Simulation summary

r2SCAN gives magnesium substituting for hafnium neighboring magnesium substituting for hafnium in HfZrO$_{4}$ (space group No. 7) (an ordered alloy) (remark: Mg_Hf–Mg_Hf(-4) can rearrange into a lower defect; Mg_Hf–Mg_Hf(-4) may not be converged) a metastable (4-/3-) level relative to the valence band maximum of 0.98 eV.